First-principles data

Within r²SCAN, YGa2Al (space group P4/mmm) is found to have a shortest Ga–Al distance of 2.99 angstrom and a shortest Y–Ga distance of 2.99 angstrom.
Cs₄Pr₃BiS₈ (space group R3̄m) was studied in r²SCAN+rVV10, where its shortest Bi–S distance equals 2.87 angstrom, its shortest Pr–S distance equals 2.88 angstrom and its shortest Cs–S distance equals 3.48 angstrom.
Tl₂SmErSe₄ (space group P2/m) was studied in r²SCAN+rVV10, where its shortest Er–Se distance equals 2.85 angstrom, its shortest Sm–Se distance equals 2.91 angstrom and its shortest Tl–Se distance equals 3.26 angstrom.
Within r²SCAN, Zr₂NiRuSb₂ (space group I4̄2d) is found to have a shortest Ni–Sb distance of 2.68 angstrom, a shortest Zr–Ni distance of 2.68 angstrom and a shortest Zr–Ru distance of 2.70 angstrom.
Within r²SCAN, UGeSe (space group I4/mmm) is found to have a Ge–Ge nearest-neighbor distance of 2.79 angstrom and a shortest U–Se distance of 2.95 angstrom.